{"compound": "Ca2ScWO6", "space_group": "C2/m", "method": "PBEsol", "near-Fermi-level density of states (DOS, window half-width ≈ 0.4 eV) [states/eV per atom]": 0.360, "isotropic shear modulus μ (Hill approximation) [GPa]": 79.52, "modulus of elasticity (Hill average) [GPa]": 206.2, "Poisson's ratio from the Hill-averaged bulk and shear moduli": 0.297, "longitudinal wave velocity of the polycrystalline aggregate [km/s]": 7.007, "transverse sound velocity vt of the polycrystalline aggregate [km/s]": 3.767}
{"compound": "TiRhIr2", "space_group": "P4/mmm", "method": "r2SCAN", "σ_abs/V for a small spherical nanoparticle in water at λ = 400–700 nm [μm²/μm³]": 5.7, "σ_abs/V for a small spherical nanoparticle in water at λ = 700–1350 nm [μm²/μm³]": 3.8}
{"compound": "ordered Na0.5Li0.5ZnF4", "space_group": "C2/m", "method": "r²SCAN shifted to the HSE06 gap", "theoretical blueshift of the absorption onset from the bandgap [eV]": 0.13, "energy at which direct absorption first reaches 10 per micrometre [eV]": 2.36, "direct-transition absorption coefficient α(589 nm) [per μm]": 0.00, "theoretical maximum power conversion efficiency of a 0.5 μm thick solar cell from direct absorption [%]": 15.2}
{"compound": "ε-Fe2N", "space_group": "P-31m", "method": "r2SCAN", "average vibrational frequency of the iron atoms [cm-1]": 197, "average vibrational frequency of the nitrogen atoms [cm-1]": 474}
{"compound": "InSb2S4F", "space_group": "C2/m", "method": "HSE06 + spin-orbit coupling", "undoped Seebeck coefficient α at 900 K (scattering rate ∝ DOS) [μV K⁻¹]": -976}
{"compound": "La2I5", "space_group": "P21/m", "method": "HSE06", "theoretical lowest direct bandgap [eV]": 0.88, "theoretical fundamental gap including spin–orbit effects [eV]": 0.70}
{"compound": "Ir7RhNi2", "space_group": "P3m1", "system": "-1.5% uniaxial strain along [0001]", "method": "r2SCAN", "remark": "doubtful: the average over energy may be far from the value at the Fermi level itself, and can even change the other way", "near-Fermi-level density of states (DOS, window half-width ≈ 0.2 eV) [states/eV per atom]": 1.274}
{"compound": "ordered BaSe1.5S0.5", "space_group": "P1", "system": "hole transport", "method": "r²SCAN + spin-orbit coupling", "remark": "The undoped crystal's own electrons and holes change the coefficient by 10 μV/K or more up to 10¹⁹ per cm³ at 900 K, and the second set's often at heavier doping and lower temperature too. Those values, of which some even have their sign reversed, hang on the gap, and on giving electrons and holes the same relaxation time. r2SCAN usually makes a gap too narrow. HSE06 gives these bands a gap of 1.67 eV", "S at carrier concentration 1e+18 cm⁻³ and T = 300 K [μV K⁻¹]": 586, "S at carrier concentration 1e+19 cm⁻³ and T = 300 K [μV K⁻¹]": 388, "S at carrier concentration 1e+20 cm⁻³ and T = 300 K [μV K⁻¹]": 197, "S at carrier concentration 1e+21 cm⁻³ and T = 300 K [μV K⁻¹]": 49}
{"compound": "Ag2CrTi2S6", "space_group": "C2/m", "method": "r2SCAN", "per-atom electron population of the occupied Ag(4d) states": 9.8, "Ag 4d-band center vs. VBM (occupied states) [eV]": -3.98, "per-atom electron population of the occupied Cr(3d) states": 4.7, "Cr 3d-band center vs. VBM (occupied states) [eV]": -2.78, "per-atom electron population of the occupied Ti(3d) states": 2.6, "Ti 3d-band center vs. VBM (occupied states) [eV]": -3.13}
{"compound": "La6Zn23Ge", "space_group": "Fm-3m", "method": "r2SCAN", "imaginary dielectric function ε2 (interband only) at 3 eV": 12, "imaginary dielectric function ε2 (interband only) at 5 eV": 6.6}
{"compound": "La2Ni3/InGaP2 (110)", "method": "r2SCAN", "specific interface energy γi [J m⁻²]": -2.14}
{"compound": "Cmce Bi2TeO6 (010)/P63mc ZnO (11-20) junction", "method": "r²SCAN+rVV10", "ideal work of separation (W_sep) [J m⁻²]": 2.29, "shortest distance across the interface [Å]": 1.96, "dipole-induced potential shift at the interface [eV]": 0.599}
{"compound": "WPtNi2Al4", "space_group": "R3m", "method": "PBEsol", "volume per atom [Å³/atom]": 13.2}
{"compound": "Dy4UC4", "space_group": "C2/m", "method": "r2SCAN", "remark": "4f moments left out; the magnetic order is undecided", "magnetization M [μB per atom]": 0.06}
{"compound": "CH3LaO7S", "space_group": "P43", "method": "r²SCAN+rVV10 and r²SCAN", "remark": "signs depend on the cell's orientation", "piezoelectric constant e14 [C/m2]": 0.21, "piezoelectric constant e15 [C/m2]": 0.20, "piezoelectric constant e31 [C/m2]": 0.11, "piezoelectric constant e33 [C/m2]": 0.42}
{"compound": "Zr3Ir2Cu", "space_group": "Cmmm", "method": "SevenNet-l3i5 (machine-learned potential)", "remark": "doubtful: it relaxed to a cell whose proportions differ from the given one's by over 8%", "volume per atom [Å³/atom]": 18.1}
{"compound": "NdPtAl", "space_group": "Pnma", "method": "r2SCAN", "superconducting critical temperature Tc at μ* = 0.10 without 4f magnetic moments [K]": 2.2, "superconducting critical temperature Tc at μ* = 0.16 without 4f magnetic moments [K]": 0.91}
{"compound": "MoNi3Pt", "space_group": "P-1", "method": "r2SCAN", "per-atom electron population of the occupied Mo(4d) states": 5.3, "centre of gravity of the occupied Mo 4d states with respect to the Fermi energy [eV]": -3.15, "per-atom electron population of the occupied Ni(3d) states": 8.8, "centre of gravity of the occupied Ni 3d states with respect to the Fermi energy [eV]": -1.90, "per-atom electron population of the occupied Pt(5d) states": 8.9, "centre of gravity of the occupied Pt 5d states with respect to the Fermi energy [eV]": -4.25}
{"compound": "La5IrAg2", "space_group": "Pbam", "method": "r2SCAN", "La–Ir nearest-neighbor distance [Å]": 2.71, "La–Ag nearest-neighbor distance [Å]": 3.20}
{"compound": "WAlO4", "space_group": "Immm", "system": "at 10 GPa", "method": "MS-B86bl", "remark": "doubtful: the cells may differ in a second way, such as a distortion that only some of them made, so their differences needn't come from the stated change", "near-Fermi-level density of states (DOS, window half-width ≈ 0.4 eV) [states/eV per atom]": 0.490}
{"compound": "KGaSi2Te6", "space_group": "I4/mcm", "method": "PBEsol", "ΔHf [eV per atom]": -0.27}
{"compound": "Ce2PbAt2", "space_group": "P-3m1", "method": "r²SCAN+rVV10", "volume per atom [Å³/atom]": 41.1}
{"compound": "Ga3B2P3Sb2", "space_group": "R3m", "system": "+1% biaxial strain in the (0001) plane, other dimensions held", "method": "PET-OMAD-S (machine-learned potential)", "frequency of the lowest Γ-point optical mode (negative values denote imaginary frequencies) [cm-1]": 36.84}
{"compound": "In3GaO6", "space_group": "Cmc21", "method": "r2SCAN", "frequency of the highest polar LO mode [cm-1]": 708}